DFT results

We ran hybrid DFT (HSE06) on Al$_{2}$Co$_{3}$Ge in Cmmm (remark: another spin order may be lower) and found that its net moment per formula unit is 2.14 μB. We ran DFT (r2SCAN) on HfSiS in P4/nmm and found that its net moment per formula unit is 0.00 μB. We ran DFT (r2SCAN) on RhTi$_{3}$ in Pm$\bar{3}$n and found that its net moment per formula unit is 0.43 μB. When NaPt2Al in Cmcm is calculated with r²SCAN+rVV10, the net moment per formula unit is 0.00 μB.